DFT results

compound & symmetry & functional & result \\
\hline
CuAlTeS & I2_12_12_1 & r2SCAN + SOC & VB split-off energy 0.25 eV; magnitude of the valence-band spin splitting 9 meV; valence-band linear Rashba/Dresselhaus spin-splitting coefficient 0.18 eV Å; conduction-band spin splitting 0.00 meV \\
calcium bismuth bromide Ca3BiBr3 & Pm-3m & r2SCAN + SOC & VB split-off energy 1.67 eV; magnitude of the valence-band spin splitting 0.00 meV; valence-band linear Rashba/Dresselhaus spin-splitting coefficient 0.00 eV Å; conduction-band spin splitting 0.00 meV; conduction-band spin-splitting coefficient α 0.00 eV Å \\
hafnium iron ruthenium silicide HfFeRuSi & F-43m & r2SCAN + SOC & VB split-off energy 0.019 eV; magnitude of the valence-band spin splitting 0.00 meV; conduction-band spin splitting 0.00 meV \\
BeCdGe2As4 & I-4 & r2SCAN + SOC & VB split-off energy 0.31 eV; magnitude of the valence-band spin splitting 0.00 meV; valence-band linear Rashba/Dresselhaus spin-splitting coefficient 0.07 eV Å; conduction-band spin splitting 0.00 meV; conduction-band spin-splitting coefficient α 0.12 eV Å \\
copper palladium scandium oxide CuPdScO4 & Imma & r2SCAN + SOC & VB split-off energy 0.11 eV; magnitude of the valence-band spin splitting 0.00 meV; valence-band linear Rashba/Dresselhaus spin-splitting coefficient 0.00 eV Å; conduction-band spin splitting 0.00 meV; conduction-band spin-splitting coefficient α 0.00 eV Å \\
Na2CoH5 & P4/mmm & r2SCAN + SOC & VB split-off energy 0.11 eV; magnitude of the valence-band spin splitting 0.00 meV; valence-band linear Rashba/Dresselhaus spin-splitting coefficient 0.00 eV Å; conduction-band spin splitting 0.00 meV; conduction-band spin-splitting coefficient α 0.00 eV Å \\
half-Heusler HfCoBi & F-43m & r2SCAN + SOC & VB split-off energy 0.076 eV; magnitude of the valence-band spin splitting 7 meV; conduction-band spin splitting 20 meV; conduction-band spin-splitting coefficient α 0.25 eV Å \\
LiRa2IO6 & Fm-3m & r2SCAN + SOC & VB split-off energy 0.018 eV; magnitude of the valence-band spin splitting 0.00 meV; valence-band linear Rashba/Dresselhaus spin-splitting coefficient 0.00 eV Å; conduction-band spin splitting 0.00 meV; conduction-band spin-splitting coefficient α 0.00 eV Å \\
defect chalcopyrite CdAl2Se4 & I-4 & r2SCAN + SOC & VB split-off energy 0.37 eV; magnitude of the valence-band spin splitting 0.00 meV; conduction-band spin splitting 0.00 meV \\
Sr3Se2S & Immm & r2SCAN + SOC & VB split-off energy 0.32 eV; magnitude of the valence-band spin splitting 0.00 meV; valence-band linear Rashba/Dresselhaus spin-splitting coefficient 0.00 eV Å; conduction-band spin splitting 0.00 meV; conduction-band spin-splitting coefficient α 0.00 eV Å \\
NaSbF6 & Fm-3m & r2SCAN + SOC & VB split-off energy 0.033 eV; magnitude of the valence-band spin splitting 0.00 meV; valence-band linear Rashba/Dresselhaus spin-splitting coefficient 0.00 eV Å; conduction-band spin splitting 0.00 meV; conduction-band spin-splitting coefficient α 0.00 eV Å \\
Sr2Mg2GeSi & P-6m2 & r2SCAN + SOC & VB split-off energy 0.12 eV; magnitude of the valence-band spin splitting 0.00 meV; conduction-band spin splitting 0.00 meV; conduction-band spin-splitting coefficient α 0.05 eV Å \\